Simulation summary

VZrCa$_{2}$O$_{6}$ in P2$_{1}$/c
functional: hybrid DFT (HSE06)
calculated band gap: 2.48 eV

carbon diselenide in P4$_{2}$/mnm, at 6 GPa
functional: optB88-vdW
lowest optical phonon at the zone centre (negative if imaginary): 61.40 cm⁻¹